{"compound": "Cu2InBS4", "space_group": "I-4", "method": "DFT (r2SCAN)", "unit cell volume [Å³]": 279.3, "number of formula units Z": 2}